First-principles data

| Compound | Space group | Method | Result | measured |
|---|---|---|---|---|
| IrBiP | P21/c | HSE06 | computed smallest direct band-gap energy E_g,dir 0.63 eV; computed SOC-corrected band gap 0.44 eV; computed minimum direct band gap with spin-orbit coupling 0.51 eV | - |
| Ta3O6N | Cm | r2SCAN | computed smallest direct band-gap energy E_g,dir 2.87 eV; computed SOC-corrected band gap 2.49 eV | - |
| Sb3Te7 | P-3m1 | r²SCAN+rVV10 | computed smallest direct band-gap energy E_g,dir 0.12 eV | - |
| Sr3AlSb3 | Pnma | HSE06 | computed smallest direct band-gap energy E_g,dir 0.75 eV; computed SOC-corrected band gap 0.58 eV; computed minimum direct band gap with spin-orbit coupling 0.58 eV | Sr3AlSb3 (Cmce): band gap 0.7 eV |
| Li2SrRu2O7 | I4/mmm | r2SCAN | computed smallest direct band-gap energy E_g,dir 0.68 eV | - |
| CdSe2O5 | C2/c | HSE06 | computed smallest direct band-gap energy E_g,dir 4.69 eV; computed SOC-corrected band gap 4.55 eV | - |
| BP3N6 | C2 | HSE06 | computed smallest direct band-gap energy E_g,dir 4.02 eV | - |
| (NH3OH)3PO4 | R3c | HSE06 | computed smallest direct band-gap energy E_g,dir 7.25 eV; computed SOC-corrected band gap 7.16 eV | - |
| LaCdSbO | P4/nmm | HSE06 | computed smallest direct band-gap energy E_g,dir 1.45 eV; computed SOC-corrected band gap 1.04 eV | - |
| Cm3Si2S8I | C2/c | r2SCAN | computed smallest direct band-gap energy E_g,dir 2.61 eV | - |
| Ca4P6O19 | P-1 | HSE06 | computed smallest direct band-gap energy E_g,dir 7.46 eV; computed SOC-corrected band gap 7.44 eV | - |
| CmIrH6 | R-3m | HSE06 | computed smallest direct band-gap energy E_g,dir 3.10 eV; computed SOC-corrected band gap 2.80 eV | - |
| GaVMoO6 | P42nm | r²SCAN+U | computed smallest direct band-gap energy E_g,dir 1.38 eV | - |
| Ag4InF7 | P-1 | r2SCAN | computed smallest direct band-gap energy E_g,dir 0.72 eV | - |
| GaAl2Te3 | C2/m | HSE06 | computed smallest direct band-gap energy E_g,dir 2.00 eV; computed SOC-corrected band gap 1.90 eV; computed minimum direct band gap with spin-orbit coupling 1.94 eV | - |
| Y3O4F | C2/c | HSE06 | computed smallest direct band-gap energy E_g,dir 4.09 eV | - |
| MgFe2PaO6 | R3 | HSE06 | computed smallest direct band-gap energy E_g,dir 3.09 eV; computed SOC-corrected band gap 1.84 eV | - |
| Zr6AsCl15 | Im-3m | HSE06 | computed smallest direct band-gap energy E_g,dir 1.88 eV; computed SOC-corrected band gap 1.85 eV | - |
| Sr3CrN4 | Pnma | HSE06 | computed smallest direct band-gap energy E_g,dir 2.68 eV; computed SOC-corrected band gap 2.68 eV | - |
| Cs3LaBi2Se6 | C2/m | HSE06 | computed smallest direct band-gap energy E_g,dir 2.60 eV; computed SOC-corrected band gap 2.00 eV; computed minimum direct band gap with spin-orbit coupling 2.01 eV | - |
| Ag2CuSbS4 | I-42m | r²SCANh | computed smallest direct band-gap energy E_g,dir 0.74 eV; computed SOC-corrected band gap 0.72 eV; mass density 4.91 g cm⁻³; energy relative to competing phases 24 meV/atom | - |
| Ba3InSb3 | Cmce | HSE06 | computed smallest direct band-gap energy E_g,dir 0.70 eV; computed SOC-corrected band gap 0.51 eV; computed minimum direct band gap with spin-orbit coupling 0.51 eV | - |
| C14H10S5 | P-1 | HSE06 | computed smallest direct band-gap energy E_g,dir 3.11 eV; computed SOC-corrected band gap 3.00 eV | - |
| CaBeNbN3 | P21/m | HSE06 | computed smallest direct band-gap energy E_g,dir 1.74 eV; computed SOC-corrected band gap 1.74 eV | - |